{"compound": "CrTa5N3", "space_group": "Cm", "method": "r2SCAN", "magnetic moment per formula unit [μB]": 0.00}
{"compound": "Ti2SeS2", "space_group": "C2/c", "method": "r²SCAN+rVV10", "remark": "the magnetic order is undecided", "magnetic moment per formula unit [μB]": 0.26}